Q: What does r2SCAN+rVV10 give for Cs3LuAs2 (Ibam, #72)?
A: The volume of the unit cell is 983.3 Å³ and the number of atoms in the cell is 24.